Simulation summary

At the PBE0 level, magnesium replacing aluminum paired with zirconium replacing aluminum in wurtzite aluminum nitride shows a transition level above valence band (+1/0) of 0.59 eV and a transition level above valence band (0/-1) of 5.43 eV.
At the r²SCAN with HSE06 band edges level, iron replacing indium in rhombohedral Bi$_3$InO$_6$ (R$\bar{3}$, no. 148) (site 3a at 0 0 0) (remark: further charges may be stable) shows a unpaired electrons (charge +2) of 3, a unpaired electrons (charge +1) of 4, a unpaired electrons (charge 0) of 5 and a unpaired electrons (charge -1) of 4.
According to r²SCAN, Ba3CaRu2O9 (P63/mmc) has an electrons per atom (filled shells, Ba 5p) of 5.9, a band centre from the valence band top (filled shells, Ba 5p) of -11.53 eV, an electrons per atom (filled shells, Ru 4d) of 5.6, a band centre from the valence band top (filled shells, Ru 4d) of -4.22 eV, an electrons per atom (filled shells, O 2p) of 5.1 and a band centre from the valence band top (filled shells, O 2p) of -2.70 eV.
At the r²SCAN+rVV10 level, Na2TlAsCl6 (R3) shows a distance to the next valence band of 1.01 eV.